DFT results

ThNiAs in I41md was studied in DFT (r2SCAN), where its volume equals 19.7 Å³/atom. Within PET-MAD-S 1.6 (machine-learned potential), Cd2AlNS2 in Cmc21, #36 is found to have a volume of 19.0 Å³/atom. Within DFT (r2SCAN), the Y-Pt compound Y4Pt in I4/m, #87 is found to have a volume of 28.6 Å³/atom. cesium thorium iodide (Cs2ThI6) in Fm-3m, #225 was studied in DFT (r2SCAN), where its volume equals 50.0 Å³/atom.